First-principles data

DFT-r2SCAN gives BaInAlSi [P21/c] a net magnetic moment of 0.00 μB/formula unit.